Calculated properties

1. PbTiF6 (space group Fm-3m, cubic), uniaxial [001] strain of +1.5%: r²SCAN energy relative to the unstrained cell 1.736 meV/atom, uniaxial stress, positive in tension 1.759 GPa
2. O3-LiCrO2, uniaxial [0001] strain of +1.6%, laterally clamped: MACE-MPA-0 (machine-learned potential) (remark: not the ground state) energy relative to the unstrained cell 1.546 meV/atom, uniaxial stress, positive in tension 3.429 GPa
3. HgCd3O4 (space group Pmmm), +3% uniaxial strain along [010]: LDA energy relative to the unstrained cell 3.611 meV/atom, uniaxial stress, positive in tension 3.123 GPa
4. Ta2Nb2AsN3 (space group Pmm2, orthorhombic), +1.6% (001) biaxial strain, out-of-plane dimension fixed: MACE-MPA-0 (machine-learned potential) (remark: doubtful: it relaxed to a cell whose proportions differ from the given one's by over 8%) energy relative to the unstrained cell 10.79 meV/atom, mean in-plane stress, positive in tension 8.070 GPa
5. hcp Ag (space group P63/mmc), -2% biaxial strain in the (11-20) plane: PET-OMat-S (machine-learned potential) energy relative to the unstrained cell 4.679 meV/atom, mean in-plane stress, positive in tension -2.061 GPa
6. AgCo4Ni3 (space group P3m1), -1.5% biaxial strain in the (0001) plane: EAM (force field) energy relative to the unstrained cell 5.219 meV/atom, mean in-plane stress, positive in tension -4.871 GPa
7. rock-salt PbTe, [110], [001] shear strain component = +1.2%: PBEsol energy relative to the unstrained cell 0.221 meV/atom, shear stress 0.177 GPa
8. WAlO4 (space group Cmmm, orthorhombic), uniaxial [001] strain of -3%: PET-OMat-S (machine-learned potential) (remark: doubtful: it relaxed to a cell whose proportions differ from the given one's by over 8%) energy relative to the unstrained cell 5.618 meV/atom, uniaxial stress, positive in tension -5.526 GPa
9. Rb2K2AgAuP2 (space group Pm, monoclinic), ε_biax = -1.5% in the (010) plane: MACE-MPA-0 (machine-learned potential) energy relative to the unstrained cell 1.658 meV/atom, mean in-plane stress, positive in tension -0.601 GPa
10. ordered In0.2Sc0.2Al0.6N (space group R3m, rhombohedral), uniaxial [0001] strain of -1.2%: LDA energy relative to the unstrained cell 1.761 meV/atom, uniaxial stress, positive in tension -3.934 GPa
11. LiMgH3 (space group R3c, rhombohedral), [11-20], [1-100] shear strain component = +2.25%: r2SCAN+D3(BJ) energy relative to the unstrained cell 0.523 meV/atom, shear stress 0.820 GPa
12. ScRuCo2C (space group P4/mmm, tetragonal), ε_biax = +1% in the (001) plane: HSE06 (remark: doubtful) energy relative to the unstrained cell 2.809 meV/atom, mean in-plane stress, positive in tension 3.656 GPa
13. TiSiGe (space group Fdd2, orthorhombic), uniaxial [100] strain of +3%, laterally clamped: r²SCAN (remark: doubtful) energy relative to the unstrained cell 10.27 meV/atom
14. La3TiSb5 (space group P63/mcm), -1% uniaxial strain along [11-20]: PET-OMAD-S (machine-learned potential) energy relative to the unstrained cell 0.448 meV/atom, uniaxial stress, positive in tension -0.554 GPa
15. ZrFeRhGa (space group F-43m, cubic), +1.5% (001) biaxial strain, out-of-plane dimension fixed: HSE06 energy relative to the unstrained cell 8.882 meV/atom, mean in-plane stress, positive in tension 6.310 GPa
16. PbCdSn2Se4 (space group P2/m, monoclinic), uniaxial [100] strain of +1.5%: HISS energy relative to the unstrained cell 1.072 meV/atom, uniaxial stress, positive in tension 0.845 GPa
17. BeCu2GeS4 (space group I-4, tetragonal), -1.5% (001) biaxial strain, out-of-plane dimension fixed: PET-OMat-S+D3(BJ) (machine-learned potential) energy relative to the unstrained cell 4.957 meV/atom, mean in-plane stress, positive in tension -3.262 GPa
18. MgGeP2 (space group I-42d, tetragonal), [100], [001] shear strain component = +1.5%: PBEsol energy relative to the unstrained cell 0.687 meV/atom, shear stress 0.669 GPa
19. SrCu2O3 (space group Pmmn, orthorhombic), ε_biax = +1.6% in the (010) plane: PET-MAD-S 1.6 (machine-learned potential) energy relative to the unstrained cell 3.393 meV/atom, mean in-plane stress, positive in tension 2.509 GPa
20. Mg2Ga3AlO8 (space group R3m), -2.25% biaxial strain in the (0001) plane: PBEsol energy relative to the unstrained cell 12.71 meV/atom, mean in-plane stress, positive in tension -9.198 GPa
21. ordered Si0.125Ge0.875 (space group P-4m2, tetragonal), uniaxial [110] strain of -2%: PET-OMAD-S (machine-learned potential) energy relative to the unstrained cell 2.126 meV/atom, uniaxial stress, positive in tension -1.508 GPa
22. rhombohedral Al4C3, ε_biax = -1.5% in the (11-20) plane: PBEsol energy relative to the unstrained cell 6.095 meV/atom, mean in-plane stress, positive in tension -5.589 GPa
23. SrCaO2 (space group R-3m), -1.5% biaxial strain in the (11-20) plane: PBEsol energy relative to the unstrained cell 4.944 meV/atom, mean in-plane stress, positive in tension -3.331 GPa
24. Co3Sn2S2 (space group R-3m), -1.5% biaxial strain in the (10-10) plane: PET-OMat-S (machine-learned potential) energy relative to the unstrained cell 4.459 meV/atom, mean in-plane stress, positive in tension -3.111 GPa